DFT results

With r²SCAN, we obtain for U₅Co₃Ni [P3m1] a volume of 15.5 Å³/atom.